Simulation summary

hexagonal Fe8P (P6_3/mmc) by r²SCAN → max. atomic moment 2.83 μB, magnetisation μ0M 2.27 T, magnitude of the spin polarisation of the Fermi-level density of states 36 %, energy of the lowest non-ferromagnetic order relative to the ferromagnetic state 31 meV per magnetic atom
monoclinic Cr10Fe5Li3O24 (Cm) by r2SCAN+U → max. atomic moment 3.94 μB, magnetisation μ0M 0.35 T, energy of the lowest non-ferromagnetic order relative to the ferromagnetic state -100 meV per magnetic atom
monoclinic ZnMnCaP2 (P2_1/m) by r²SCAN → max. atomic moment 3.84 μB, magnetisation μ0M 0.00 T, energy of the lowest non-ferromagnetic order relative to the ferromagnetic state -307 meV per magnetic atom
orthorhombic GeWO4 (Cmmm) by HSE06 → max. atomic moment 0.65 μB, magnetisation μ0M 0.00 T
CuAl2-type Mn2B by r²SCAN → max. atomic moment 2.62 μB, magnetisation μ0M 0.03 T, magnitude of the spin polarisation of the Fermi-level density of states 39 %, energy of the lowest non-ferromagnetic order relative to the ferromagnetic state -277 meV per magnetic atom
SiN2O7 (P-1) by HSE06+D3 (remark: the magnetic order is undecided) → max. atomic moment 0.55 μB, magnetisation μ0M 0.08 T
rhombohedral Mn15TlS15Cl (R3m) by HSE06 → max. atomic moment 4.46 μB, magnetisation μ0M 0.10 T, energy of the lowest non-ferromagnetic order relative to the ferromagnetic state -59 meV per magnetic atom
monoclinic Mn2BeLi5N3S (Pc) by r²SCAN → max. atomic moment 3.49 μB, magnetisation μ0M 0.00 T
Nb3VSe8 (R3m) by r2SCAN+rVV10 (remark: the magnetic order is undecided) → max. atomic moment 1.49 μB, magnetisation μ0M 0.17 T, magnitude of the spin polarisation of the Fermi-level density of states 58 %, energy of the lowest non-ferromagnetic order relative to the ferromagnetic state 0.0 meV per magnetic atom
tetragonal Sc4As3 (P4/nmm) by r2SCAN+rVV10 (remark: the magnetic order is undecided) → max. atomic moment 0.34 μB, magnetisation μ0M 0.04 T, magnitude of the spin polarisation of the Fermi-level density of states 29 %, energy of the lowest non-ferromagnetic order relative to the ferromagnetic state 0.0 meV per magnetic atom
α-MnS by r²SCAN → max. atomic moment 4.30 μB, magnetisation μ0M 0.00 T, energy of the lowest non-ferromagnetic order relative to the ferromagnetic state -116 meV per magnetic atom [expt.: ordered moment 5 μB (α, for Mn, low temperature, neutron diffraction)]
rhombohedral MnNiTl2O6 (R3) by r2SCAN+U → max. atomic moment 2.77 μB, magnetisation μ0M 0.52 T, energy of the lowest non-ferromagnetic order relative to the ferromagnetic state 16 meV per magnetic atom